Computed values

NiH2F6 (C2/c)
functional: HSE06
magnitude of the largest Ni magnetic moment within atomic spheres: 1.77 μB

Ti4Co3 (R-3), (3-2-12) surface
functional: r2SCAN
surface energy per unit area: 2.12 J m⁻²

orthorhombic B2NP (Pmn2_1)
functional: PBEsol
bulk modulus: 228 GPa

cubic NbRhPb (F-43m)
functional: PBEsol
C44: 54.10 GPa
Poisson's ratio νH in the Hill approximation: 0.346
longitudinal wave speed cL in a polycrystal: 4.579 km s⁻¹
vt (polycrystal): 2.222 km s⁻¹
Debye temperature ΘD from the average sound velocity: 274.1 K

tetragonal RbMg4As2P (P4/mmm)
functional: PBEsol, with HSE06's band energies
percentage of n-type resistivity due to acoustic-phonon scattering, rounded to the nearest 5%: 5 %
electron transport lifetime τtr: 19 fs
mobility of electrons along the most favourable axis, calculated with full matrix elements: 100 cm² V⁻¹ s⁻¹
abs(S) at ne = 10¹⁸ cm⁻³ (same model): 390 μV K⁻¹
n-type density-of-states effective mass from HSE06 bands: 0.44 mₑ
percentage of hole resistivity due to acoustic phonon scattering (rounded to the nearest 5%): 15 %

tetragonal Ca5Au2O8 (I4/mmm)
functional: HSE06+BSE
lowest direct exciton binding energy: 0.879 eV

triclinic Ca5Zn7Mo6O30 (P1)
functional: derived from HSE06, and from the study of self-trapping (r2SCAN, with the carrier's self-interaction removed), with any spin-orbit correction
calculated bandgap with any SOC correction, minus the depth of the electron polaron level: 1.21 eV

trigonal Hf2TiS2Se4 (P-3m1), vanadium-on-Hf substitution, substituted fraction x = 1/8
functional: MS-B86bl
density of states within about 0.4 eV of the Fermi energy: 0.272 states/eV per atom
degree of spin polarisation around EF: 26.34 %
total spin magnetic moment of the cell: 1.252 μB
largest on-site spin moment: 1.457 μB

rhombohedral Sr4PtO6 (R-3c)
functional: r2SCAN
298 K rms displacement ⟨u_c²⟩^(1/2) of strontium atoms: 0.077 angstrom
root-mean-square displacement of strontium perpendicular to the c axis at 298 K: 0.081 angstrom
298 K rms displacement ⟨u_c²⟩^(1/2) of platinum atoms: 0.055 angstrom
root-mean-square displacement of platinum perpendicular to the c axis at 298 K: 0.058 angstrom
298 K rms displacement ⟨u_c²⟩^(1/2) of oxygen atoms: 0.080 angstrom
root-mean-square displacement of oxygen perpendicular to the c axis at 298 K: 0.087 angstrom

monoclinic Li6H5F (C2/m)
functional: r2SCAN
energy above hull (E_hull): 11 meV/atom
E_coh per atom: 2.74 eV/atom
ρ_calc: 1.13 g cm⁻³

monoclinic Ba2ZnGa3 (Cm)
functional: r2SCAN
bulk modulus: 34 GPa

triclinic C14H11NO2S (P-1)
functional: r2SCAN+rVV10
energy above hull (E_hull): 263 meV/atom
E_coh per atom: 5.14 eV/atom
ρ_calc: 1.51 g cm⁻³

triclinic Na3CoCl6 (P-1)
functional: r2SCAN+U
Co–Cl nearest-neighbor distance: 2.37 angstrom
Na–Cl nearest-neighbor distance: 2.75 angstrom

triclinic C9H11CuNO3 (P-1)
functional: r2SCAN+rVV10
energy above hull (E_hull): 188 meV/atom
E_coh per atom: 4.78 eV/atom
ρ_calc: 1.79 g cm⁻³

monoclinic NaLiAl3SbTe4 (Pm)
functional: HSE06
calculated VBM–CBM gap: 1.95 eV

orthorhombic Al2CrS4 (Imma)
functional: r2SCAN
log-log slope of magnetic moment versus volume: 0.27
bulk modulus B: 90.5 GPa

monoclinic Al2Se3 (Cc)
functional: r2SCAN
elastic tensor component C46: -1.4 GPa

Zn2SeS (P3m1), S on Se's site, in the growth that favours it most
functional: r2SCAN with HSE06 band edges
formation energy with the Fermi level at midgap: -0.05 eV

monoclinic Tl2(C2H2O4)(C2O4) (P2_1/c)
functional: r2SCAN+rVV10
atomic volume: 12.3 Å³ per atom

rhombohedral MgCdPd3Si (R3m)
functional: MACE-MPA-0 (machine-learned potential)
remark: without LO-TO splitting
highest Γ-point phonon frequency: 330 1/cm

tetragonal CaZnSbF (102) (P4/nmm), top layer ZnF, then Sb, from the bulk band edges
functional: HSE06
surface electron affinity: 2.96 eV

amorphous Si0.545N0.455:H (12 at.% H, mass density 2.403 g cm⁻³)
functional: r2SCAN
remark: a learned potential made the glass
zero-frequency dielectric constant: 9.137

cubic Ba2CuBi (Fm-3m), temperature: 300, bands: hse06, carriers: electrons, doping: 19
functional: strained cells' stresses (r2SCAN+rVV10)
longitudinal modulus CL as entered in AMSET: 52 GPa

orthorhombic Cu6Au5Ge (Immm)
functional: r2SCAN
formation energy: -0.01 eV/atom